K₂CaCdSb₂ (P4̄m2, tetragonal)
functional: SCAN+rVV10
volume of the unit cell (Z = 1): 203.8 Å³

BiCu₃O₂(SeO₃)₂Cl (Pmmn, orthorhombic)
functional: HSEsol
volume of the unit cell: 434.1 Å³
number of atoms in the cell: 30
volume per atom: 14.47 Å³

BaSrLi₂Bi₂Te₆ (Pm, monoclinic)
functional: SOGGA
volume of the unit cell (12 atoms): 384.7 Å³
volume per atom: 32.06 Å³

HfTiCSb (P-6m2)
functional: PET-OMat-S (machine-learned potential)
volume of the unit cell (8 atoms): 130.6 Å³
volume per atom: 16.33 Å³

RbTlPbO₂ (P2₁/c, monoclinic)
functional: r2SCAN
volume of the unit cell: 453.0 Å³
number of atoms in the cell: 20

HoPtIn (P6̄2m, hexagonal)
functional: r2SCAN
volume of the unit cell: 192.1 Å³
number of formula units Z: 3

C19H15BINO2 (P-1)
functional: r2SCAN+rVV10
volume of the unit cell: 813.5 Å³
number of formula units Z: 2

zinc monoxide (ZnO)
functional: MS2
volume of the unit cell: 47.08 Å³
number of formula units Z: 2

In2PAs (Pm)
functional: PBEsol
volume of the unit cell: 321.0 Å³
number of formula units Z: 3

GdTiO₃ (Cmcm, orthorhombic)
functional: r2SCAN+U
volume of the unit cell (Z = 4): 231.0 Å³

Ba₄VRuO₈ (P4/mmm, tetragonal)
functional: PBE+U
volume of the unit cell (14 atoms): 216.9 Å³

Ga2SiTe (I-42d)
functional: HSE06+D3
volume of the unit cell (Z = 4): 398.4 Å³

CsGaCl₃ (Pm3̄m, cubic)
functional: PBEsol
volume of the unit cell: 132.3 Å³
number of formula units Z: 1

2H-WSSe (P63mc)
functional: PBE+D3(BJ)
volume of the unit cell: 111.3 Å³
number of atoms in the cell: 6

ZrW2N4 (C2/m)
functional: r2SCAN+rVV10
volume of the unit cell: 492.7 Å³
number of atoms in the cell: 42
volume per atom: 11.73 Å³

Cd₇Al (Fm3̄m, cubic)
functional: PET-OMat-S (machine-learned potential)
volume of the unit cell: 709.3 Å³
number of formula units Z: 4

ScYS₃ (R3c, rhombohedral)
functional: LDA
volume of the unit cell (hexagonal axes, 30 atoms): 655.0 Å³
volume per atom: 21.83 Å³

NpAgSb2 (P4/nmm)
functional: r2SCAN
volume of the unit cell: 202.6 Å³
number of atoms in the cell: 8
volume per atom: 25.33 Å³

MgPSe3 (R-3)
functional: HSE06+D3
volume of the unit cell (hexagonal axes, Z = 6): 725.9 Å³

W₃Mo₃Pt₂ (P4̄m2, tetragonal)
functional: r2SCAN
volume of the unit cell: 124.3 Å³
number of formula units Z: 1

B4PN3 (P-43m)
functional: r2SCAN
volume of the unit cell (Z = 1): 58.72 Å³
volume per atom: 7.340 Å³

Ge₂Sc₂Te₅ (P3m1, trigonal)
functional: vdW-DF-cx
volume of the unit cell: 510.5 Å³
number of atoms in the cell: 18

LiYS₂ (R3̄m, rhombohedral)
functional: r2SCAN+rVV10
volume of the unit cell (hexagonal axes): 241.6 Å³
number of atoms in the cell: 12

Sr₃Ca₅N₄F₄ (Cm, monoclinic)
functional: r2SCAN
volume of the unit cell: 539.9 Å³
number of formula units Z: 2
volume per atom: 16.87 Å³